According to r2SCAN, ScSi on Si(001), with segregated Hf has an interface energy of 0.70 J/m².
At the rVV10 level, V substituting for Sb (3-fold site) in stibnite Sb2S3 (Pnma) (1 in 16) shows a net spin moment of the cell of 2 μB and a largest spin moment on one atom of 1.755 μB.